Computed values

r2SCAN meta-GGA gives tetragonal BaAg₂PbF₈ (I4̄) a field gradient Vzz (Ba) of -1.52 ×10²¹ V/m², a field gradient's asymmetry (Ba) of 0.00, a quadrupole coupling size (Ba) of 8.67 MHz, a highest NQR line (Ba) of 4.33 MHz, a field gradient Vzz (Pb) of -6.11 ×10²¹ V/m² and a field gradient's asymmetry (Pb) of 0.00. r2SCAN meta-GGA predicts that tetragonal Zr₃Mn₂Al (P4/mmm) has a field gradient Vzz (Mn) of -1.06 ×10²¹ V/m², a field gradient's asymmetry (Mn) of 0.00, a quadrupole coupling size (Mn) of 8.45 MHz, a highest NQR line (Mn) of 2.54 MHz, a field gradient Vzz (Al) of -2.09 ×10²¹ V/m² and a field gradient's asymmetry (Al) of 0.00. r2SCAN meta-GGA predicts that orthorhombic TlMnHfS₃ (Cmcm) has a field gradient Vzz (Tl) of -5.28 ×10²¹ V/m², a field gradient's asymmetry (Tl) of 0.11, a field gradient Vzz (Mn) of -5.14 ×10²¹ V/m², a field gradient's asymmetry (Mn) of 0.12, a quadrupole coupling size (Mn) of 41.0 MHz and a highest NQR line (Mn) of 12.3 MHz. r2SCAN+U predicts that β-MnB₄O₇ has a field gradient Vzz (Mn) of 2.66 ×10²¹ V/m², a field gradient's asymmetry (Mn) of 0.56, a quadrupole coupling size (Mn) of 21.2 MHz and a highest NQR line (Mn) of 6.04 MHz. r2SCAN+rVV10 predicts that tetragonal Y₅AsTe₄ (I4/mmm) has a field gradient Vzz (As) of -7.02 ×10²¹ V/m², a field gradient's asymmetry (As) of 0.00, a quadrupole coupling size (As) of 52.8 MHz and a highest NQR line (As) of 26.4 MHz. r2SCAN+rVV10 gives monoclinic Bi₃TeSe₆ (P2₁/m) a field gradient Vzz (Te) of -54.9 ×10²¹ V/m² and a field gradient's asymmetry (Te) of 0.15. r2SCAN meta-GGA predicts that tetragonal HfTa₂Ru₃ (P4/mmm) has a field gradient Vzz (Hf) of -0.12 ×10²¹ V/m², a field gradient's asymmetry (Hf) of 0.00, a quadrupole coupling size (Hf) of 9.93 MHz, a highest NQR line (Hf) of 2.13 MHz, a field gradient Vzz (Ta) of -0.46 ×10²¹ V/m² and a field gradient's asymmetry (Ta) of 0.00. r2SCAN meta-GGA gives D019 WIr3 (P63/mmc) a field gradient Vzz (W) of -6.12 ×10²¹ V/m² and a field gradient's asymmetry (W) of 0.00. r2SCAN meta-GGA predicts that tetragonal MnPd₂Ag (P4/mmm) has a field gradient Vzz (Mn) of -1.11 ×10²¹ V/m², a field gradient's asymmetry (Mn) of 0.00, a quadrupole coupling size (Mn) of 8.89 MHz, a highest NQR line (Mn) of 2.67 MHz, a field gradient Vzz (Pd) of -4.66 ×10²¹ V/m² and a field gradient's asymmetry (Pd) of 0.55. r2SCAN+rVV10 gives rhombohedral Y₈AuSb₃Te₄ (R3̄m) a field gradient Vzz (Sb) of 1.72 ×10²¹ V/m², a quadrupole coupling size (Sb) of 22.6 MHz and a highest NQR line (Sb) of 6.76 MHz. r2SCAN meta-GGA gives hexagonal Hf₂TiAl₃ (P6₃/mmc) a field gradient Vzz (Hf) of 9.56 ×10²¹ V/m², a field gradient's asymmetry (Hf) of 0.00, a quadrupole coupling size (Hf) of 779 MHz, a highest NQR line (Hf) of 167 MHz, a field gradient Vzz (Ti) of 3.48 ×10²¹ V/m² and a field gradient's asymmetry (Ti) of 0.00. r2SCAN+rVV10 predicts that trigonal TlMgAlCl₆ (P312) has a field gradient Vzz (Al) of -0.059 ×10²¹ V/m², a field gradient's asymmetry (Al) of 0.00, a quadrupole coupling size (Al) of 0.210 MHz, a highest NQR line (Al) of 0.063 MHz, a field gradient Vzz (Cl) of 9.32 ×10²¹ V/m² and a field gradient's asymmetry (Cl) of 0.88. r2SCAN meta-GGA gives tetragonal BaFeIrAs₂ (I4̄m2) a field gradient Vzz (Ba) of -7.75 ×10²¹ V/m², a field gradient's asymmetry (Ba) of 0.10, a quadrupole coupling size (Ba) of 44.2 MHz, a highest NQR line (Ba) of 22.1 MHz and a field gradient Vzz (Fe) of 1.50 ×10²¹ V/m². r2SCAN meta-GGA gives tetragonal WCrIr₆ (P4/mmm) a field gradient Vzz (W) of -1.61 ×10²¹ V/m², a field gradient's asymmetry (W) of 0.00 and a field gradient's asymmetry (Cr) of 0.00. r2SCAN meta-GGA predicts that hexagonal Mg₂RhGa (P6₃/mmc) has a field gradient Vzz (Ga) of 13.8 ×10²¹ V/m², a field gradient's asymmetry (Ga) of 0.00, a quadrupole coupling size (Ga) of 57.1 MHz and a highest NQR line (Ga) of 28.6 MHz. r2SCAN meta-GGA predicts that rhombohedral Ba₆H₈S (R3̄) has a field gradient Vzz (Ba) of -9.08 ×10²¹ V/m², a field gradient's asymmetry (Ba) of 0.59, a quadrupole coupling size (Ba) of 51.8 MHz, a highest NQR line (Ba) of 27.4 MHz, a field gradient Vzz (S) of -1.23 ×10²¹ V/m² and a field gradient's asymmetry (S) of 0.00.